Simulation summary

Ba2CaIn3Sn4 in P-4m2, No. 115 was studied in DFT (r2SCAN), where its imaginary part of the interband dielectric function at 3 eV equals 15 and its imaginary part of the interband dielectric function at 5 eV equals 4.7. LaNiZn3 in Cmcm, No. 63 was studied in DFT (r2SCAN), where its imaginary part of the interband dielectric function at 0.5 eV equals 90, its imaginary part of the interband dielectric function at 0.75 eV equals 62, its imaginary part of the interband dielectric function at 1 eV equals 44, its imaginary part of the interband dielectric function at 1.25 eV equals 31, its imaginary part of the interband dielectric function at 1.5 eV equals 24 and its imaginary part of the interband dielectric function at 2 eV equals 18.